Computed values

r2SCAN+rVV10 run on Ag2BaGeTe4 (space group I222, #23) finished: density = 6.08 g/cm³, energy above competing phases = 18 meV/atom, cohesive energy = 3.42 eV/atom, states at Fermi level = 0.05 per eV per atom
PBEsol+D3(BJ) run on BaCaAg2As2 (barium calcium silver arsenide) (space group P-3m1, #164) finished: shear modulus (Hill average) = 39.10 GPa, Young's modulus (Hill average) = 97.51 GPa, elastic constant C11 = 150.2 GPa, elastic constant C12 = 52.74 GPa, elastic constant C13 = 37.38 GPa
r2SCAN run on HfGe2O6 (space group C2/c, #15) finished: mean Bader charge (Hf) = 2.76 e, mean Bader charge (Ge) = 2.55 e, mean Bader charge (O) = -1.31 e
r2SCAN run on ZnHgGeS4 (space group I-4, #82) finished: magnetic moment = 0.00 μB/atom
r2SCAN with HSE06 band edges run on Mg6TiO8 (magnesium titanium oxide) (space group Fm-3m, #225), Tm replacing Mg (remark: further charges may be stable) finished: zero phonon line (hole capture at charge 0) = 4.60 eV, relaxation energy (hole capture at charge 0) = 0.70 eV, mean phonon energy (hole capture at charge 0) = 78 meV, lower bound on the Huang Rhys factor (hole capture at charge 0) = 8.9, classical barrier to nonradiative capture (hole capture at charge 0) = 5.48 eV, emission peak if radiative (hole capture at charge 0) = 3.91 eV
r2SCAN+U run on CaVO2 (calcium vanadium oxide) (space group R-3m, #166) finished: distance to the next valence band of its spin = 0.00 eV
r2SCAN run on La2PtCuSi4 (lanthanum platinum copper silicide) (space group Amm2, #38) finished: shear modulus = 63.7 GPa, Young's modulus = 160 GPa, Poisson ratio = 0.26, density = 7.00 g/cm³, hydrostatic bulk modulus = 110 GPa, universal anisotropy index = 0.14
r2SCAN+rVV10 run on InI(010) grown on ZnAs2(100) finished: work of separation = 0.36 J/m², shortest distance across = 2.77 Å, interface dipole = -0.27 eV
r2SCAN+U shifted to the HSE06 gap run on Li2Mn3O7 (lithium manganese oxide) (space group P-1, #2) finished: refractive index at long wavelengths = 2.26, electronic permittivity = 5.11, refractive index at 589 nm = 2.36, birefringence at long wavelengths = 0.303, birefringence at 589 nm = 0.348, Abbe number = 16
r2SCAN run on Li6TiSi (lithium titanium silicide) (space group Pmmn, #59) (remark: the magnetic order is undecided) finished: magnetic moment = 0.02 μB/atom
G₀W₀@r2SCAN (with r2SCAN's spin-orbit coupling added) run on SnLiAsTe (space group I2_12_12_1, #24) finished: calculated least direct gap by G0W0 with spin-orbit coupling = 1.63 eV, calculated excess of the least direct gap over the band gap by G0W0 with spin-orbit coupling = 0.00 eV
HSE06 run on BiIn2Ni4Ti4Sb (space group I-4, #82), biaxially strained by -1% in the (001) plane finished: calculated band gap = 0.56 eV
r2SCAN run on CaPt5Sb2 (space group Immm) finished: field gradient Vzz (Ca) = 2.49 ×10²¹ V/m², field gradient's asymmetry (Ca) = 0.24, quadrupole coupling size (Ca) = 2.46 MHz, highest NQR line (Ca) = 0.523 MHz, field gradient Vzz (Sb) = 17.1 ×10²¹ V/m², field gradient's asymmetry (Sb) = 0.21
r2SCAN run on intermetallic Zr4Pt (space group I4/m, #87) finished: unscreened plasma energy of free electrons = 3.96 eV, least unscreened plasma energy over polarisations = 3.58 eV, lowest plasmon = 16.46 eV, plasmonic quality −ε1/ε2 at 633 nm = 0.35, sunlight absorbed by an opaque piece = 36 %, daylight through a 10 nm film = 23 %
HSE06 run on Pb4CdSe5 (lead cadmium selenide) (space group I4/mmm, #139) finished: calculated band gap = 0.83 eV
vdW-DF2 run on CsCl-type AlY, neutral Al-on-Y antisite defect, 32-atom host supercell finished: density of states within about 0.4 eV of the Fermi level = 0.526 states/eV per atom
r2SCAN+U run on CaFe2F10 (calcium iron fluoride) (space group Pc, #7) finished: bulk modulus = 22 GPa
r2SCAN+rVV10 run on LaAs2 (lanthanum diarsenide) (space group Cmce, #64) finished: band centre from the Fermi level (filled shells, As 4p) = -2.24 eV
r2SCAN run on Ag5BS4 (space group Pmmn, #59) finished: bulk modulus = 62 GPa
r2SCAN with HSE06 band edges run on triclinic tungstia (space group P-1, #2), C replacing O, Wyckoff position 2i (0.22, 0.03, 1.01) (remark: further charges may be stable) finished: transition level above valence band (+1/0) = 2.96 eV, transition level below conduction band (+1/0) = 0.01 eV
r2SCAN+SOC run on wittichenite-type Cu3SbS3, holes in the valence band (remark: The undoped crystal's own electrons and holes change the coefficient by 10 μV/K or more up to 10¹⁸ per cm³ at 900 K, and the second set's often at heavier doping and lower temperature too. Those values hang on the gap, and on giving electrons and holes the same relaxation time. r2SCAN usually makes a gap too narrow. HSE06 gives these bands a gap of 1.93 eV) finished: highest power factor over relaxation time (300 K) = 8.0 ×10¹⁰ W/(m K² s), highest power factor over relaxation time (600 K) = 17 ×10¹⁰ W/(m K² s), highest power factor over relaxation time (900 K) = 20 ×10¹⁰ W/(m K² s)
PBEsol+DMFT at 600 K with a fixed double counting, paramagnetic run on intermetallic Hf2MoMn3 (space group P6_3/mmc, #194), double counting: fixed, kelvin: 600 finished: paramagnet's gap by DMFT = 0.0 eV, mass enhancement by DMFT = 2.20, electronic heat capacity coefficient γ by DMFT, per formula unit = 50.9 mJ/(mol K²), lasting local moment by DMFT = 1.20 μB, instantaneous local moment by DMFT = 2.41 μB
r2SCAN run on Be2AmSi2O7 (space group Pmn21) finished: site moments (Am) = 6.45 μB
r2SCAN+rVV10 run on Ba2AlS4 (space group P-1), (100) surface, ending in S over AlS, from the bulk band edges finished: surface ionization energy = 4.88 eV